Computed values

B7NP6 (I-4m2, No. 119) by r²SCAN -> harmonic mean of the directional hole effective masses 0.301 m₀
C6H4S4 (P21/c, No. 14), at 6 GPa by r2SCAN+rVV10 -> harmonic mean of the directional hole effective masses 1.362 m₀
ZrTeSe4 (C2/m, No. 12) by DFT-LDA -> harmonic mean of the directional hole effective masses 0.155 m₀
Rb3K2AgBiSb (R3m, No. 160) by r²SCAN (remark: doubtful) -> harmonic mean of the directional hole effective masses 0.960 m₀
copper metavanadate (P-1, No. 2), -2% [001] uniaxial strain by r²SCAN (remark: doubtful) -> harmonic mean of the directional hole effective masses 2.702 m₀
GaAlSTeSe (P1, No. 1), -0.5% biaxial strain parallel to (100) by rSCAN -> harmonic mean of the directional hole effective masses 0.666 m₀, total energy per atom referenced to zero strain 0.450 meV per atom, mean in-plane stress σ_∥ (positive = tensile) -0.400 GPa
MgY2SiO6 (R-3, No. 148) by HSE (remark: doubtful) -> harmonic mean of the directional hole effective masses 1.868 m₀
Bi2ZrO5 (Cmc21, No. 36) by r²SCAN -> harmonic mean of the directional hole effective masses 2.440 m₀, VRH shear modulus G 30.98 GPa, VRH Young's modulus 69.71 GPa, Poisson's ratio ν_H in the Hill approximation 0.125, aggregate compressional wave velocity V_P 3.140 km/s